Calculations on trigonal Cs$_{2}$AmF$_{6}$ in P$\bar{3}$m1, #164 with r²SCAN yield an effective density of valence states at 300 K of 1.6e+21 per cm³, a distance to the next valence band of its spin of 0.33 eV and a distance to the valence top of the other spin of 2.16 eV.